Simulation summary

| compound | space group | method | result |
|---|---|---|---|
| ScGaN2 | P-4m2 | GGA-PBE | theoretical direct gap Eg,dir 2.634 eV |
| CsBaBr₃ | Pnma, No. 62 | HSE06 hybrid DFT | theoretical VBM–CBM gap 5.88 eV |